ZnInAlTe4 in I-4 by r²SCAN+rVV10 -> bulk-to-shear modulus ratio 1.75, vl 3.35 km s⁻¹, transverse acoustic velocity 1.91 km s⁻¹, average sound velocity 2.12 km s⁻¹, Debye temp. 198 K, minimal lattice thermal conductivity (k_min) 0.39 W/m-K
tetragonal Al3Ru4W in I4/mmm by MACE-MPA-0 (machine-learned potential) -> lowest ω_opt(Γ) (< 0 if imaginary) 117.3 1/cm
cubic Cs2MoCl6 (caesium hexachloromolybdate(IV)) in Fm-3m by r²SCAN+U+rVV10 -> mean vibrational wavenumber of the Cs sublattice 58 1/cm, mean vibrational wavenumber of the Mo sublattice 188 1/cm, mean vibrational wavenumber of the Cl sublattice 165 1/cm
cubic InAgMgY in F-43m by r²SCAN -> incompressibility 65 GPa
monoclinic WTi in P2_1/m by r²SCAN -> density of states at the Fermi energy including spin-orbit interaction 1.31 per eV per atom, cohesive energy with SOC 6.09 eV atom⁻¹
BiNiNpO6 in P-31c by r²SCAN+U -> shortest Np–O distance 2.02 Å, shortest Ni–O distance 2.07 Å, shortest Bi–O distance 2.36 Å
kotoite-type trimagnesium diborate, chlorine dopant on an oxygen site, Wyckoff site 8h, x = 0.2, y = 0.7, z = 0.36 by r²SCAN with HSE06 band edges -> PL FWHM (300 K, hole capture, initial charge -1) 1.14 eV
cubic C(100)/Ba2TiO4(10-1) stack by r²SCAN+rVV10 -> shortest interatomic distance across the interface 1.24 Å
hexagonal FeNbB (0001) surface in P-62m, Fe3B2-terminated, with Nb3B beneath and, on the other side, Nb3B-terminated, with Fe3B2 beneath by r²SCAN -> mean surface excess energy per unit area 3.33 J/m², mean tensile surface stress averaged over in-plane directions 2.1 N/m
orthorhombic perovskite NGO by r²SCAN -> O 2p orbital occupancy per atom 4.9, band center ε_2p − E_VBM of occupied O states -1.71 eV
orthorhombic Ag2MgLa in Amm2 by r²SCAN -> DOS(EF) 0.84 per eV per atom
tetragonal Am2BeSi2O7 in P-42_1m by r²SCAN -> energy above the convex hull 38 meV atom⁻¹, E_coh per atom 6.17 eV atom⁻¹, mass density 7.26 g cm⁻³, formation enthalpy with spin-orbit coupling -2.999 eV atom⁻¹
Pnna GeAsSe(001) on P-421m BaSe3(001) by r²SCAN+rVV10 with HSE06 band edges -> valence band step from BaSe3 to GeAsSe 0.404 eV, conduction band step from BaSe3 to GeAsSe 0.823 eV
orthorhombic IrCa2O4 (201) surface in Cmmm, O-terminated, with Ca2IrO2 beneath by r²SCAN -> mean in-plane tensile surface stress 1.0 N/m
CaLa5Sb6 in C2/m by r²SCAN+rVV10 -> ⟨V_Bader⟩(Ca) 15.6 Å³, ⟨V_Bader⟩(La) 24.4 Å³, ⟨V_Bader⟩(Sb) 46.1 Å³
antifluorite dimagnesium silicide, temperature: 300 by r²SCAN -> lattice thermal conductivity along the most conductive direction at 300 K (BTE, r2SCAN) 12.44 W/m-K, average LTC at 300 K excluding isotope scattering, from r2SCAN Boltzmann transport calculations 13.52 W/m-K, r2SCAN BTE 4ph share of heat-carrying phonon scattering at T = 300 K 8.0 %, phonon mean-free-path at a normalised accumulated thermal conductivity of 0.5 at 300 K (Peierls–Boltzmann equation, r²SCAN) 27.6 nm, lattice contribution to the thermal conductivity along a at 300 K (Boltzmann transport, r2SCAN functional) 12.44 W/m-K, lattice contribution to the thermal conductivity along b at 300 K (Boltzmann transport, r2SCAN meta-GGA) 12.44 W/m-K; vs lab value: thermal conductivity = 7.9 W/(m K) (antifluorite, lattice part)
trigonal RhFe8Nb3 in P3m1 by r²SCAN with spin–orbit coupling -> orbital contribution to the Rh magnetic moment with spins oriented along the a axis 0.081 Bohr magnetons
tetragonal SrFe2As2 (strontium iron arsenide) in I4/mmm by r²SCAN+D3 (remark: the same as without the splitting, since it is a metal in r²SCAN+D3) -> highest Γ phonon frequency (with NAC) 264 1/cm
CdSnP2(100)/CuBr(100) junction, fit 2 by r²SCAN+rVV10 with HSE06 band edges (remark: not checked against measurements) -> valence band step from CuBr to CdSnP2 0.67 eV, conduction band step from CuBr to CdSnP2 -0.32 eV
zinc-blende boron monophosphide, mobile holes (h⁺) by r²SCAN with spin–orbit coupling -> thermoelectric power (TEP) at 600 K with doping of 1e+18 per cubic centimetre 606 μV K⁻¹, thermoelectric power (TEP) at 600 K with doping of 1e+19 per cubic centimetre 408 μV K⁻¹, thermoelectric power (TEP) at 600 K with doping of 1e+20 per cubic centimetre 217 μV K⁻¹, thermoelectric power (TEP) at 600 K with doping of 1e+21 per cubic centimetre 71 μV K⁻¹
Ca3Al2P4 in C2/c, electrons by HSE06 with spin–orbit coupling -> maximum power factor per unit relaxation time (PF/τ) for Seebeck magnitudes ≥ 100 μV/K at 300 K 4.4 ×10¹⁰ W/(m K² s)
monoclinic CuYKS3 in P2_1/m by r²SCAN+rVV10 -> σ_abs/V for a small spherical nanoparticle in water at λ = 400–700 nm 4.0 μm²/μm³, σ_abs/V for a small spherical nanoparticle in water at λ = 700–1350 nm 8.0 μm²/μm³
Ca2InVO6 in P21/c by r²SCAN -> atomic volume 11.7 Å3/atom
Ba3Zn3(TeO6)(PO4)2 in P321, holes by HSE06 with spin–orbit coupling -> thermoelectric power (TEP) at 600 K with doping of 1e+18 per cubic centimetre 767 μV K⁻¹, thermoelectric power (TEP) at 600 K with doping of 1e+19 per cubic centimetre 569 μV K⁻¹, thermoelectric power (TEP) at 600 K with doping of 1e+20 per cubic centimetre 370 μV K⁻¹, thermoelectric power (TEP) at 600 K with doping of 1e+21 per cubic centimetre 173 μV K⁻¹